{"compound": "P1 S2 Sc1 Se2", "space_group": "P-1, no. 2", "method": "r2SCAN+rVV10 shifted to the HSE06 gap", "refractive index n for 589 nm light polarised at 26° to the c axis": 2.54, "refractive index at 589 nm for light polarized at 19° to b": 2.69, "refractive index at 589 nm for light polarized almost perpendicular to the bc plane": 2.91}
{"compound": "Bi1 Cu1 O3", "space_group": "P2_1/c, no. 14", "method": "r2SCAN shifted to the HSE06 gap", "refractive index at 589 nm for light polarized at 36° to a": 2.95, "n_b(589 nm)": 3.09, "refractive index n for 589 nm light polarised at 48° to the c axis": 3.13}
{"compound": "Br8 Pb1 Sn3", "space_group": "R-3m, no. 166", "method": "r2SCAN+rVV10 shifted to the HSE06 gap", "RI at 589 nm (polarization ⊥ c)": 2.44, "refractive index along the c axis at 589 nm": 2.35}
{"compound": "K6 O1 Se2", "space_group": "P-3m1, no. 164", "method": "r2SCAN+rVV10 shifted to the HSE06 gap", "RI at 589 nm (polarization ⊥ c)": 1.93, "refractive index along the c axis at 589 nm": 1.96}
{"compound": "MnSiO3 (manganese metasilicate)", "space_group": "C2/c, no. 15", "observed": "MnSiO3 (rhodonite, P-1): refractive index = 1.733 (at 589 nm)", "method": "r2SCAN+U shifted to the HSE06 gap", "refractive index at 589 nm for light polarized at 19° to a": 1.72, "n_b(589 nm)": 1.73, "refractive index n for 589 nm light polarised at 38° to the c axis": 1.75}
{"compound": "Co1 Mn2 O6 Ti1", "space_group": "R3, no. 146", "method": "r2SCAN+U shifted to the HSE06 gap", "RI at 589 nm (polarization ⊥ c)": 3.21, "refractive index along the c axis at 589 nm": 3.09}
{"compound": "C4H12CuN2O4", "space_group": "P2_1/c, no. 14", "method": "r2SCAN+rVV10 shifted to the HSE06 gap", "refractive index n for 589 nm light polarised at 12° to the c axis": 1.53, "n_b(589 nm)": 1.64, "refractive index at 589 nm for light polarized at 28° to a": 1.65}
{"compound": "As1 O4 Ta1", "space_group": "Pnna, no. 52", "method": "r2SCAN shifted to the HSE06 gap", "RI at 589 nm (along a)": 2.33, "n_b(589 nm)": 2.13, "refractive index along the c axis at 589 nm": 2.17}